First-principles data

- ZrCu6Zn6 (space group Immm, orthorhombic): DFT-r2SCAN G 47.8 GPa, Young's modulus 128 GPa, Poisson's ratio (μ) 0.34, mass per unit volume 8.23 g/cc, bulk modulus under hydrostatic loading 129 GPa, universal elastic anisotropy index 0.48
- Sr3Ca2Al5Sn (space group P-6m2): DFT-r2SCAN number of 3p electrons per aluminum atom in filled states 2.6, Al 3p-band center vs. EF (occupied states) -2.29 eV, number of 5s electrons per tin atom in filled states 1.7, Sn 5s-band center vs. EF (occupied states) -6.71 eV, number of 5p electrons per tin atom in filled states 4.1, Sn 5p-band center vs. EF (occupied states) -1.21 eV
- Fr2Se3 (space group Cmc21, orthorhombic), (1 1 0) facet, film 13.0 angstroms in thickness: DFT-PBEsol γ_surf 0.14 J/m^2
- WMoO6 (space group Amm2, orthorhombic), CB electrons: r2SCAN+SOC maximum PF/τ at 300 K 22 ×10¹⁰ W/(m K² s), maximum PF/τ at 600 K 48 ×10¹⁰ W/(m K² s), maximum PF/τ at 900 K 74 ×10¹⁰ W/(m K² s)
- SrZn5Se6 (space group C2/m, monoclinic): DFT-r2SCAN hole effective mass (harmonic mean over directions) 0.832 m_e
- interface between Au2Ga and Si(111): DFT-r2SCAN interfacial energy γ 0.41 J/m^2
- Y6SbO12 (space group R-3, rhombohedral): DFT-r2SCAN total magnetic moment per atom 0.05 μ_B/atom
- NbAgIrCu (space group Pmmm): DFT-PBEsol enthalpy of formation 0.09 eV atom⁻¹